Compound & Space group & Method & Result \\
\hline
BaGeLa2Te2 & P-3m1 & hybrid DFT (HSE06) & HSE06 maximum zone-center phonon frequency without the non-analytical term correction 169 cm-1; HSE06 integrated intensity of the strongest infrared band 1144 km/mol per formula unit; total IR intensity per unit volume (HSE06) 12.93 km/mol per Å³; HSE06 intensity of the strongest IR band as a share of the total IR intensity 41 % \\
NiV2O6 & C2/c & hybrid DFT (HSE06) & HSE06 maximum zone-center phonon frequency without the non-analytical term correction 1008 cm-1; HSE06 integrated intensity of the strongest infrared band 4852 km/mol per formula unit; total IR intensity per unit volume (HSE06) 90.05 km/mol per Å³; HSE06 intensity of the strongest IR band as a share of the total IR intensity 45 %; position of the strongest IR peak (HSE06) 649 cm-1 \\
GaSSb & Pnma & hybrid DFT (HSE06) & HSE06 maximum zone-center phonon frequency without the non-analytical term correction 365 cm-1; HSE06 integrated intensity of the strongest infrared band 343 km/mol per formula unit; total IR intensity per unit volume (HSE06) 13.36 km/mol per Å³; HSE06 intensity of the strongest IR band as a share of the total IR intensity 34 % \\